With r2SCAN with HSE06 band edges, we obtain for Ho on Ga's site in GaAl3N4 (Pmn21) (in the growth that favours it most) a formation energy with Fermi level in mid gap of 1.75 eV.

Calculations on Mg vacancy in Mg2TeSe (Cm) (site 2a at 0.23 0 0.74, in the growth that favours it most) with r2SCAN+rVV10 with HSE06 band edges yield a formation energy with Fermi level in mid gap of 1.66 eV.

With r2SCAN with HSE06 band edges, we obtain for interstitial Ge in Ge3SiO8 (P3221) (in the growth that favours it most) (remark: further charges may be stable) a formation energy with Fermi level in mid gap of 2.03 eV.

Calculations on the point defect Li_Ca in triclinic calcium metagermanate (CaGeO3) (P-1) (2i site, fractional coordinates 0.28, 0.89, 0.87, growth regime where this defect forms most readily) with r2SCAN with HSE06 band edges yield a formation energy with Fermi level in mid gap of 0.90 eV.

Calculations on Pr on Mg's site in MgTe (F-43m) (in the growth that favours it most) with r2SCAN+rVV10 with HSE06 band edges (remark: further charges may be stable) yield a formation energy with Fermi level in mid gap of 1.02 eV.

With r2SCAN with HSE06 band edges, we obtain for the point defect K_Ba in monoclinic Ba3NF3 (P21/m) (position 2e, fractional coordinates 0.22, 0.25, 0.92, with the crystal's decomposition phases as atomic reservoirs) (remark: further charges may be stable) a formation energy with Fermi level in mid gap of 0.89 eV.

Calculations on the point defect N_Se in monoclinic Cu2Al2SeS3 (C2) (growth conditions most conducive to defect formation) with r2SCAN with HSE06 band edges (remark: further charges may be stable) yield a formation energy with Fermi level in mid gap of 1.45 eV.

With r2SCAN with HSE06 band edges, we obtain for the point defect Te_Zn in monoclinic Zn2MoO4(TeO3) (P21) (2a site at x = 0.02, y = 0, z = 0.26, growth conditions giving the lowest defect formation energy) (remark: further charges may be stable) a formation energy with Fermi level in mid gap of 0.90 eV.

Calculations on the point defect C_N in hexagonal molybdenum dinitride (MoN2) (P63/mmc) (host decomposition products as atomic reservoirs) with r2SCAN with HSE06 band edges yield a formation energy with Fermi level in mid gap of 0.72 eV.

Calculations on the point defect v_S in tetragonal AZTS (Ag2ZnSnS4) (I-4) (growth conditions most conducive to defect formation) with r2SCAN with HSE06 band edges (remark: further charges may be stable) yield a formation energy with Fermi level in mid gap of 1.35 eV.

Calculations on the point defect Tb_La in rhombohedral lanthanum oxide fluoride (growth conditions most conducive to defect formation) with r2SCAN with HSE06 band edges (remark: further charges may be stable) yield a formation energy with Fermi level in mid gap of 0.33 eV.

With r2SCAN with HSE06 band edges, we obtain for the point defect Cl_O in triclinic Ca4P6O19 (P-1) (2i site, fractional coordinates 0.18, 0.97, 0.44, growth regime where this defect forms most readily) a formation energy with Fermi level in mid gap of 1.89 eV.

Calculations on N vacancy in Ca(SCN)2 (C2/c) (in equilibrium with the phases into which the crystal would decompose) with r2SCAN with HSE06 band edges yield a formation energy with Fermi level in mid gap of 3.47 eV.

Calculations on the point defect F_S in tetragonal CuHg2BS4 (I-4) (growth conditions most conducive to defect formation) with r2SCAN with HSE06 band edges yield a formation energy with Fermi level in mid gap of 0.79 eV.

With r2SCAN with HSE06 band edges, we obtain for Ag vacancy in Ag2ZnIn2S5 (Cm) (site 2a at 0.21 0 0.21, in the growth that favours it most) a formation energy with Fermi level in mid gap of 0.26 eV.

Calculations on the point defect Se_As in orthorhombic InAsSe3 (Cmc21) (growth conditions most conducive to defect formation) with r2SCAN+rVV10 with HSE06 band edges (remark: further charges may be stable) yield a formation energy with Fermi level in mid gap of 0.96 eV.